Simulation summary

compound	symmetry	functional	atomic volume [Å3/atom]
In2Al2N3P	P3m1	DFT (r2SCAN)	14.8